DFT results

Sr4Ca3MnO8 (R-3m) / r²SCAN+U / unit cell volume (hexagonal axes) 721.4 Å³ / number of formula units Z 3
TaN (I41md) / r2SCAN / unit cell volume (Z = 4) 86.16 Å³
In2CF2 (P-3m1) / rVV10 / unit cell volume (Z = 1) 69.23 Å³
alpha-Li3N / PBEsol / unit cell volume (Z = 1) 43.40 Å³ / volume per atom 10.85 Å³
NaTlSeS2 (Cc) / PBEsol / unit cell volume 513.4 Å³ / number of formula units Z 4
Li3PdH7 (Cm) / r2SCAN / unit cell volume (Z = 2) 210.3 Å³
GdB4 (P4/mbm) / r2SCAN / unit cell volume 206.0 Å³ / number of atoms in the cell 20 / volume per atom 10.30 Å³
TiGa2Ge (I4/mmm) / r2SCAN / unit cell volume 124.5 Å³ / number of atoms in the cell 8
La11Mg9Ag4 (Cmmm) / r2SCAN / unit cell volume 1425 Å³ / number of formula units Z 2
NbW7 (P4/mmm) / r²SCAN+SOC / unit cell volume 129.0 Å³ / number of atoms in the cell 8 / volume per atom 16.13 Å³
NbTcCo (Imma) / r2SCAN / unit cell volume 174.0 Å³ / number of atoms in the cell 12
Sr2AuZn3 (Fmmm) / r2SCAN / unit cell volume (48 atoms) 1202 Å³